DFT results

Y2AlSi2 (Immm) by r2SCAN meta-GGA -> vibrational free energy (50 K) 40 meV/atom, vibrational free energy (100 K) 38 meV/atom, vibrational free energy (200 K) 24 meV/atom, vibrational free energy (298 K) 1 meV/atom, vibrational free energy (600 K) -113 meV/atom, vibrational free energy (1000 K) -322 meV/atom
Mg3Zn2Al (Fd-3m) by r2SCAN meta-GGA -> nearest neighbours (Zn–Al) 2.62 Å, nearest neighbours (Mg–Zn) 2.83 Å
Zn₄Ir₂La (#136) by r2SCAN meta-GGA -> states at the Fermi level 0.34 per eV per atom
CaSbO₂Cl (#11), ε_biax = +2% in the (001) plane by GGA-PBEsol -> lowest optical phonon at the zone centre (negative if imaginary) 76.77 cm⁻¹, mean electronic relative permittivity 3.977, long-wavelength refractive index (mean over directions) 1.994
Dy2OsB6 (Pbam) by r2SCAN meta-GGA -> interband ε2 (0.5 eV) 15, interband ε2 (0.75 eV) 11, interband ε2 (1 eV) 10, interband ε2 (1.25 eV) 11, interband ε2 (1.5 eV) 13, interband ε2 (2 eV) 14
AlGa₃PAs₃ (#38), ε_biax = +1.5% in the (001) plane by GFN1-xTB (tight binding) -> volume 23.3 Å³/atom
Ni₃N (nickel nitride) (#182), ε_biax = -1.2% in the (10-10) plane by r2SCAN meta-GGA -> volume 9.5 Å³/atom
spinel SnInCuS₄ (#74) by r2SCAN meta-GGA -> shear modulus 35.5 GPa, Young's modulus 92.5 GPa, Poisson ratio 0.30, density 4.85 g/cm³, hydrostatic bulk modulus 78.5 GPa, universal anisotropy index 0.81 [experimental value: SnInCuS4 (cubic, Fd-3m): density 4.86 g/cm³ (direct density measurement)]
ZnNiCoV (#99) by r2SCAN meta-GGA -> electrons per atom (filled shells, Zn 3d) 10, band centre from the Fermi level (filled shells, Zn 3d) -7.38 eV
RhZnF₆ (#147) by r2SCAN meta-GGA -> density of states within about 0.4 eV of the Fermi level 0.399 states/eV per atom, spin polarisation near the Fermi level -70.83 %, largest spin moment on one atom 0.588 μB, energy relative to the R-3 order 123.6 meV/atom
wurtsalt ZrZnN₂, hydrogen at an interstitial site, at the chemical potential limit most favorable to the defect by r2SCAN with HSE06 band edges -> formation energy with Fermi level at valence band top (charge +1) -0.74 eV, formation energy with Fermi level at valence band top (charge -1) 3.86 eV
Ga₂InAg₃Se₆ (#82), (105) slab by r2SCAN+rVV10 -> surface energy 0.50 J/m2
In₄Au₃ (#12) by r2SCAN meta-GGA -> colour CIELAB (L*) 89, colour CIELAB (a*) -2, colour CIELAB (b*) -3, colour CIELAB (C*) 4
CuBa₂PO (#11), at a temperature of 300 K by r2SCAN meta-GGA -> lattice thermal conductivity 2.6 W/(m K), isotopically pure lattice thermal conductivity 2.6 W/(m K), lattice thermal conductivity in 100 nm grains 1.7 W/(m K), lattice thermal diffusivity 1.6 mm²/s, isochoric heat capacity 1.65 MJ/(m³ K), heat capacity weighted anharmonic linewidth percent of frequency 4.4
BeLi₂SiTe₄ (#82), at a temperature of 300 K by r2SCAN+rVV10 -> cubic forces at classical thermal displacements percent of harmonic 21, four phonon percent of heat carrying phonons scattering 11, tunnelling percent of conductivity 1
In₄ZnHf₅ (#123) by r2SCAN meta-GGA -> absorption of a small sphere in water (400 to 700 nm) 14 μm²/μm³, absorption of a small sphere in water (700 to 1350 nm) 7.0 μm²/μm³